| crystal | space group | method | result |
|---|---|---|---|
| FePd3Cu | No. 63 | EAM (force field) | cell volume (Z = 4) 273.5 Å³; volume per atom 13.67 Å³ |
| AgCoS2 | No. 122 | r²SCAN | cell volume 315.2 Å³; number of atoms in the cell 16 |